[MACE-MPA-0 (machine-learned potential)] rock-salt NiO (remark: not the ground state): unit cell volume = 76.72 Å³, number of atoms in the cell = 8
[PET-OMat-S (machine-learned potential)] Mn4BC (P4/mbm): unit cell volume (Z = 4) = 209.7 Å³, volume per atom = 8.738 Å³
[DFT (PBEsol)] CrPd12Zn3 (P4/mmm): volume of the unit cell = 226.7 Å³, number of atoms in the cell = 16
[r2SCAN meta-GGA] MnCoB (Fmmm): unit cell volume = 218.6 Å³, number of atoms in the cell = 24
[r2SCAN meta-GGA] TaFeCoGe (F-43m): cell volume = 206.1 Å³, number of atoms in the cell = 16, volume per atom = 12.88 Å³
[DFT-LDA] HfTe2 (Pa-3): cell volume V (12 atoms) = 334.8 Å³
[r2SCAN meta-GGA] fluorite-type PtGa2 (Fm-3m): cell volume V (Z = 4) = 209.0 Å³, volume per atom = 17.42 Å³
[r2SCAN meta-GGA] BaCo2O4 (Cmc2_1): volume of the conventional unit cell (56 atoms) = 840.0 Å³
[DFT-LDA] URuGa5 (P4/mmm) (remark: not the ground state; doubtful): volume of the unit cell (7 atoms) = 119.0 Å³
[r2SCAN+D3(BJ)] Ti3V2WRh3Ga3 (Imm2): unit cell volume (24 atoms) = 344.5 Å³
[r2SCAN meta-GGA] Pd5HgP (P4/mmm): conventional cell volume = 109.6 Å³, number of formula units Z = 1
[PET-OMat-S (machine-learned potential)] AgAl3 (I4/mmm): cell volume V = 136.0 Å³, number of atoms in the cell = 8
[PET-OMat-S (machine-learned potential)] RuCoPtSi6 (I4mm): cell volume V = 265.5 Å³, number of atoms in the cell = 18
[PBE+U] PbFeNb2O7 (Cmc21): conventional cell volume (Z = 4) = 661.3 Å³
[DFT (PBEsol)] rhombohedral AgBiSe2 (R-3m): unit cell volume (hexagonal axes) = 285.0 Å³, number of atoms in the cell = 12
[r2SCAN meta-GGA] ferroelectric LiNbO3 (R3c): cell volume V (hexagonal axes, Z = 6) = 317.3 Å³
[r2SCAN meta-GGA] Cs2AlBS4 (P-1): unit cell volume (16 atoms) = 518.1 Å³, volume per atom = 32.38 Å³
[r2SCAN+rVV10] Ag3SbSe2S2 (C2): volume of the conventional unit cell = 389.4 Å³, number of atoms in the cell = 16
[EAM (force field)] Mo3Ag (Pm-3m): volume of the unit cell (Z = 1) = 70.12 Å³
[AM05] vacancy-ordered double perovskite Cs2SnBr6 (Fm-3m): cell volume (36 atoms) = 1275 Å³
[r2SCAN meta-GGA] WRuPt4 (C2/m): cell volume V (Z = 2) = 179.0 Å³
[r2SCAN meta-GGA] TiRhIrCu (F-43m): cell volume = 219.0 Å³, number of formula units Z = 4, volume per atom = 13.69 Å³
[PET-MAD-S 1.6 (machine-learned potential)] MgO: volume of the unit cell (8 atoms) = 74.23 Å³
[DFT (PBE)] AgNiIn4 (I422): unit cell volume (Z = 2) = 255.4 Å³, volume per atom = 21.29 Å³
[r2SCAN+rVV10] TlHgSbTe3 (Cc): cell volume V = 781.9 Å³, number of formula units Z = 4
[r2SCAN meta-GGA] Ca6S5 (C2/m): volume of the conventional unit cell (22 atoms) = 549.4 Å³
[rev-vdW-DF2] CaNa2S2 (P-3m1): unit cell volume = 113.3 Å³, number of formula units Z = 1
[r2SCAN meta-GGA] MgPd6As (P4/mmm): cell volume V (Z = 1) = 120.8 Å³
[DFT (PBEsol)] luzonite AlGa3As4 (P-43m): cell volume V = 181.6 Å³, number of formula units Z = 1
[HSE06 hybrid DFT] YWO4 (Cmmm): unit cell volume = 155.3 Å³, number of formula units Z = 2
[SOGGA11] Ni3Cu3Ga2 (Pmmm): volume of the unit cell (8 atoms) = 102.4 Å³
[WC] Ca2Co3Pt (R-3m): volume of the conventional unit cell (hexagonal axes) = 283.7 Å³, number of atoms in the cell = 18